Compound	Space group	System	Functional	Remark	Result
LaAgOF2	Pnma	-	r2SCAN	-	energy of formation -2.9 eV per atom
rhombohedral ordered PbZr$_{0.5}$Ti$_{0.5}$O$_{3}$	R3m	-	a calculation of effective masses (r2SCAN on HSE06's structure, without spin-orbit coupling)	-	mean hole mass in r2SCAN 0.70 mₑ; density-of-states mass of the electrons 3.82 mₑ; electron mass in the lightest direction 1.57 mₑ; electron mass in the heaviest direction 1.74 mₑ; electrons' distance to the next band at their edge 0.00 eV; density-of-states mass of the holes 1.84 mₑ
BaSrTi2N4	P4mm	-	r2SCAN	without LO-TO splitting	top optical phonon 808 cm⁻¹
orthorhombic strontium manganese oxide (Sr$_{4}$Mn$_{2}$O$_{7}$)	Amm2	-	r2SCAN+U	-	energy of formation -2.7 eV per atom
hexagonal hafnium cobalt silicide (HfCo$_{3}$Si$_{2}$)	P6/mmm	-	r2SCAN	-	energy of formation -0.6 eV per atom
monoclinic NaMgPO$_{4}$ (sodium magnesium phosphate)	Pc	-	r2SCAN+rVV10	-	density 2.43 g/cm³; cohesive energy 5.25 eV/atom
orthorhombic strontium cobalt oxide (SrCoO$_{2}$)	Cmcm	double counting: following, kelvin: 600	PBEsol+DMFT at 600 K, paramagnetic	-	gap of the paramagnet by DMFT 3.4 eV; paramagnet's largest lasting local moment along one axis by DMFT 2.8 μB; largest instantaneous local moment along one axis by DMFT 2.87 μB
tetragonal barium manganese oxide (Ba$_{9}$Mn$_{2}$O$_{9}$)	I4/mmm	-	r2SCAN	-	largest atomic moment 3.73 μB; magnetisation 0.00 T; size of the spin polarisation at Fermi level 0.0 %; lead of parallel spins over the best other order -98 meV per magnetic atom
Nb2Rh6B	R-3m	-	r2SCAN	-	volume 14 Å³ per atom
TaNbN2Cl2	Pmm2	-	r2SCAN+rVV10	-	lowest optical vibration at Γ 128 cm⁻¹; highest vibration at Γ, without the longitudinal shift 617 cm⁻¹
monoclinic RbSiH$_{3}$ (rubidium silanide)	P2$_{1}$/m	-	r2SCAN	-	density 2.11 g/cm³; energy above competing phases 42 meV/atom; cohesive energy 2.67 eV/atom
rhombohedral cesium lutetium chloride (Cs$_{3}$Lu$_{2}$Cl$_{9}$)	R3m	-	PBE	-	volume 35 Å³ per atom